formula & symmetry & functional & optical reflectivity R at 450 nm [%] & optical reflectivity R at 550 nm [%] & optical reflectivity R at 633 nm [%] & optical reflectivity R at 650 nm [%] \\
\hline
LaNiRhSbAs & P4/nmm & r²SCAN & 48 & 47 & 50 & 50 \\
CoZr$_{4}$P & P4/mcc & r²SCAN & 52 & 55 & 55 & 56 \\